[r²SCAN+rVV10] Na2YbCdSb2 (Pmc21): atomic volume = 27.0 Å³/atom
[DFT-r2SCAN] Ba7PdB6O18 (No. 148): atomic volume = 14.7 Å³/atom
[r²SCAN + SOC] C6H3N5 (P21/c): VB spin splitting = 0.00 meV, valence-band spin-splitting constant = 0.00 eV Å, conduction-band spin splitting Δc = 0.00 meV, SOC-induced spin-splitting parameter α (conduction band) = 0.00 eV Å
[DFT-r2SCAN] RuMg6O8 (No. 225): Néel temperature = 5.2 K, mean-field ordering temperature = 14 K, TCW = -41 K, magnon energy bandwidth = 10 meV, maximum magnon velocity = 6.4 km s⁻¹, lowest spin-wave speed c_min = 4.1 km s⁻¹
[anisotropic Eliashberg theory in r²SCAN] MoNbB (No. 63): Tc (anisotropic Eliashberg, r2SCAN, any SOC correction included) = 0.0 K
[r²SCAN+rVV10] C13H7Cl3O2 (No. 2): avg. Bader charge (C) = 0.19 e, avg. Bader charge (H) = 0.09 e, avg. Bader charge (O) = -1.20 e, avg. Bader charge (Cl) = -0.23 e
[r²SCAN+rVV10] SmCaKBr6 (No. 163) (remark: 4f levels left out): distance to the convex hull = 27 meV per atom, density = 3.64 g/cc
[r²SCAN and r²SCAN+rVV10] BiTeSe (No. 12): maximum polar-mode LO frequency ωLO = 179 cm⁻¹
[r²SCAN+U] Fe4SrO7 (No. 162): shear modulus = 37 GPa, elastic modulus (E) = 102 GPa
[DFT-r2SCAN] Nd2Zr3N3 (P3m1) (remark: 4f moments left out; the magnetic order is undecided): largest site-resolved magnetic moment = 0.15 μB, magnetic polarization J = 0.04 T, magnitude of the spin polarisation P at the Fermi energy = 31 %, magnetic energy difference ΔE = E_other − EFM (lowest-energy other order) = 2 meV per magnetic atom
[DFT-r2SCAN] ZnRh5Ca2P2 (No. 127): K0 = 138 GPa
[DFT-r2SCAN] Ag2GeO3 (No. 36): DOS effective mass md* of the conduction band = 0.34 mₑ, 300 K effective density of conduction-band states NC = 5e+18 cm⁻³, CB1–CB2 separation = 4.27 eV, mh* = 2.5 mₑ, density of states effective mass of holes = 3.8 mₑ, valence band effective density of states Nv at 300 K = 1.9e+20 cm⁻³
[r²SCAN shifted to the HSE06 gap] Cs3Rb2PuO6 (C2/m): direct absorption onset at α = 1 μm⁻¹ = 3.50 eV, computed excess of the optical onset over the energy gap = 0.09 eV, direct absorption onset at α = 10 μm⁻¹ = 3.59 eV, α_dir(589 nm) = 0.00 per μm, ideal PCE at 0.5 μm absorber thickness (direct transitions only) = 1.3 %
[HSE06 + SOC] C11b MoSi2: Seebeck coefficient along a at zero doping and T = 300 K = 12 uV/K, Seebeck coefficient along a at zero doping and T = 600 K = 23 uV/K, Seebeck coefficient along a at zero doping and T = 900 K = 34 uV/K, Seebeck coefficient along c at zero doping and T = 300 K = -12 uV/K, Seebeck coefficient along c at zero doping and T = 600 K = -24 uV/K, Seebeck coefficient along c at zero doping and T = 900 K = -36 uV/K
[r²SCAN+rVV10] Ca4PBr5 (No. 12): distance to the convex hull = 3 meV per atom, cohesion energy = 4.11 eV/atom, density = 3.28 g/cc
[r²SCAN+U] Co2NiMgO6 (No. 2): electron effective mass m* = 9.50 mₑ